compound & symmetry & functional & result \\
\hline
Cr(BF4)F & C2/c & r²SCAN+U & μ_0M_s 0.49 T \\
Bi2MnF11 & C2/c & r²SCAN+U & μ_0M_s 0.17 T; Fermi-level spin polarization -1 % \\
CuFe4Ti & F-43m & r²SCAN & μ_0M_s 1.32 T; Fermi-level spin polarization -72 % \\
CrSb3S8 & R-3m & r²SCAN+rVV10 & μ_0M_s 0.085 T; Fermi-level spin polarization -5 % \\